Simulation summary

tetragonal AcNiGa$_{3}$ [I4mm] / r²SCAN+DMFT at 600 K with a fixed double counting / spectral weight on magnetic ions normalised to the total at the poorer edge of the DMFT energy gap, assigned 0 if there is no gap or a broad band sets it 0.00 % / electronic heat capacity coefficient by DMFT 5.55 mJ/(mol K²)
monoclinic La$_{3}$Ni$_{4}$In$_{7}$ [C2/m] / r2SCAN / ΔE$_{hull}$ 43 meV atom⁻¹ / cohesive energy of the solid 3.83 eV atom⁻¹ / DOS at the Fermi level 0.57 per eV per atom / bare electronic specific heat coefficient γ 18.6 mJ/(mol K²) / density 7.96 g/cm³
Co2RuSi2 [I4/mmm], -1% biaxial strain in the (001) plane / PBEsol+DMFT / γ 20.535 mJ/(mol K²)
orthorhombic Ti$_{4}$RuIr$_{3}$ [Fmmm] / r2SCAN / ΔE$_{hull}$ 46 meV atom⁻¹ / cohesive energy of the solid 6.68 eV atom⁻¹ / DOS at the Fermi level 0.85 per eV per atom / bare electronic specific heat coefficient γ 16.08 mJ/(mol K²) / density 12.21 g/cm³ / formation energy E$_{f}$ calculated with spin–orbit coupling (SOC) -0.879 eV atom⁻¹
NbVSe4 [P-6m2] / r²SCAN+rVV10 / ΔE$_{hull}$ 26 meV atom⁻¹ / cohesive energy of the solid 4.67 eV atom⁻¹ / DOS at the Fermi level 0.21 per eV per atom / bare electronic specific heat coefficient γ 2.94 mJ/(mol K²) / density 5.88 g/cm³
cubic InAl$_{3}$Sb$_{4}$ [P$\bar{4}$3m] / r²SCAN+rVV10 / vibrational entropy at 50 K 43.2 J/(mol K) / vibrational entropy at 100 K 107.2 J/(mol K) / vibrational entropy at 200 K 208.8 J/(mol K) / vibrational entropy at 298 K 280.0 J/(mol K) / vibrational entropy at 600 K 413.6 J/(mol K) / vibrational entropy at 1000 K 514.4 J/(mol K)
trigonal Cr$_{2}$N [P$\bar{3}$1m] / r2SCAN / constant-pressure heat capacity at 300 K 60.9 J/(mol K) / specific heat (300 K) 0.517 J g⁻¹ K⁻¹ / electronic part of the specific heat 0.9 J/(mol K); vs measured: heat capacity = 69 J/(mol K) (294 K, approximate value)
orthorhombic BaTbAgTe$_{3}$ [Cmcm] / r²SCAN+rVV10 / constant-volume heat capacity (Cv, 50 K) 87.0 J/(mol K) / constant-volume heat capacity (Cv, 100 K) 127.8 J/(mol K) / constant-volume heat capacity (Cv, 200 K) 143.4 J/(mol K) / constant-volume heat capacity (Cv, 298 K) 147.0 J/(mol K) / constant-volume heat capacity (Cv, 600 K) 148.8 J/(mol K) / constant-volume heat capacity (Cv, 1000 K) 149.4 J/(mol K)
tetragonal MgRuSn [P4/nmm] / r2SCAN / ΔE$_{hull}$ 0.0 meV atom⁻¹ / cohesive energy of the solid 3.97 eV atom⁻¹ / DOS at the Fermi level 0.41 per eV per atom / bare electronic specific heat coefficient γ 2.91 mJ/(mol K²) / density 6.80 g/cm³ / formation energy E$_{f}$ calculated with spin–orbit coupling (SOC) -0.215 eV atom⁻¹
tetragonal Mg$_{2}$Pt$_{9}$Bi [P4/mmm] / r2SCAN / ΔE$_{hull}$ 28 meV atom⁻¹ / cohesive energy of the solid 5.18 eV atom⁻¹ / DOS at the Fermi level 0.62 per eV per atom / bare electronic specific heat coefficient γ 17.6 mJ/(mol K²) / density 17.47 g/cm³ / formation energy E$_{f}$ calculated with spin–orbit coupling (SOC) -0.389 eV atom⁻¹
CsUO3Cl [P21/m] / r2SCAN / constant-volume heat capacity (Cv, 50 K) 49.2 J/(mol K) / constant-volume heat capacity (Cv, 100 K) 83.4 J/(mol K) / constant-volume heat capacity (Cv, 200 K) 113.4 J/(mol K) / constant-volume heat capacity (Cv, 298 K) 126.6 J/(mol K) / constant-volume heat capacity (Cv, 600 K) 142.2 J/(mol K) / constant-volume heat capacity (Cv, 1000 K) 146.4 J/(mol K)
orthorhombic Sr$_{2}$AgRhO$_{5}$ [Cmcm] / r2SCAN / ΔE$_{hull}$ 72 meV atom⁻¹ / cohesive energy of the solid 4.61 eV atom⁻¹ / DOS at the Fermi level 0.32 per eV per atom / bare electronic specific heat coefficient γ 6.84 mJ/(mol K²) / density 6.55 g/cm³
orthorhombic CdBe$_{2}$Se$_{3}$ [Fdd2] / r2SCAN / constant-volume heat capacity (Cv, 50 K) 36.6 J/(mol K) / constant-volume heat capacity (Cv, 100 K) 74.4 J/(mol K) / constant-volume heat capacity (Cv, 200 K) 113.4 J/(mol K) / constant-volume heat capacity (Cv, 298 K) 129.6 J/(mol K) / constant-volume heat capacity (Cv, 600 K) 144.0 J/(mol K) / constant-volume heat capacity (Cv, 1000 K) 147.6 J/(mol K)
rhombohedral Nb$_{2}$GaC [R$\bar{3}$m] / PBEsol+DMFT / γ 4.684 mJ/(mol K²)
Ba2LaAg [P4mm] / r2SCAN / ΔE$_{hull}$ 57 meV atom⁻¹ / cohesive energy of the solid 2.80 eV atom⁻¹ / DOS at the Fermi level 0.85 per eV per atom / bare electronic specific heat coefficient γ 7.96 mJ/(mol K²) / density 5.04 g/cm³
rhombohedral MgCu$_{2}$Zn$_{2}$ [R$\bar{3}$m] / r2SCAN / ΔE$_{hull}$ 70 meV atom⁻¹ / cohesive energy of the solid 2.59 eV atom⁻¹ / DOS at the Fermi level 0.21 per eV per atom / bare electronic specific heat coefficient γ 2.45 mJ/(mol K²) / density 6.86 g/cm³